r2SCAN+U predicts that the nickel palladium oxide Ni2Pd3O8 [C2/m] has a stiffness matrix element C44 of 80.3 GPa, a stiffness matrix element C55 of 58.1 GPa, a stiffness matrix element C66 of 42.7 GPa, a stiffness matrix element C15 of 30.9 GPa, a stiffness matrix element C25 of 0.4 GPa and a stiffness matrix element C35 of 19.6 GPa.